1. barium bromide iodide (Pnma): the RPA on formation and cohesion (on r2SCAN's orbitals) cohesive energy in the random-phase approximation 3.77 eV atom⁻¹, RPA energy of formation ΔEf -2.39 eV atom⁻¹
2. SrPdSb (P-6m2): the RPA on formation and cohesion (on r2SCAN's orbitals) cohesive energy in the random-phase approximation 3.58 eV atom⁻¹, RPA energy of formation ΔEf -0.96 eV atom⁻¹
3. hexagonal palladium monotelluride: the RPA on formation and cohesion (on r2SCAN's orbitals) cohesive energy in the random-phase approximation 3.24 eV atom⁻¹, RPA energy of formation ΔEf -0.34 eV atom⁻¹ [experiment: cohesive energy 626 kJ/mol (heats of formation), formation enthalpy -39 kJ/mol, or -0.2 eV/atom (298 K)]
4. MoCoB (Pnma): the RPA on formation and cohesion (on r2SCAN's orbitals) cohesive energy in the random-phase approximation 5.79 eV atom⁻¹
5. Sr2Ga3 (Cmcm): the RPA on formation and cohesion (on r2SCAN's orbitals) cohesive energy in the random-phase approximation 2.75 eV atom⁻¹, RPA energy of formation ΔEf -0.499 eV atom⁻¹